## AlBPN (R3m, rhombohedral)
HSE06 results
conventional cell volume (hexagonal axes): 137.0 Å³
number of atoms in the cell: 12